Computed values

* wurtzite ZnO (space group No. 186), Al_Zn–H_i: HSE06 (remark: at or just beyond a band edge in HSE06) (2+/0) defect level above the top of the valence band 2.70 eV, (2+/0) defect level below the bottom of the conduction band -0.17 eV
* Al3GaN4 (space group No. 8), self-localized hole: r2SCAN (remark: no self-trapped carrier was found) trapping energy E_trap 0.00 eV
* Ir6La4O19 (space group No. 197): r2SCAN E above hull 19 meV per atom, atomization energy per atom 5.78 eV/atom, volumetric mass density 8.98 g/cc, E_form (SOC) -1.923 eV/atom, E_coh (SOC) 5.64 eV/atom
* a-SiC1.053N0.579 (2.234 g/cc): r2SCAN+rVV10 (remark: a learned potential made the glass; this method failed its lab check; its conductivities tend to be low) Allen–Feldman thermal conductivity κAF at T = 100 K 0.415 W m-1 K-1, Allen–Feldman thermal conductivity κAF at T = 150 K 0.646 W m-1 K-1, Allen–Feldman thermal conductivity κAF at T = 200 K 0.810 W m-1 K-1, Allen–Feldman thermal conductivity κAF at T = 250 K 0.923 W m-1 K-1, Allen–Feldman thermal conductivity κAF at T = 400 K 1.10 W m-1 K-1, Allen–Feldman thermal conductivity κAF at T = 500 K 1.15 W m-1 K-1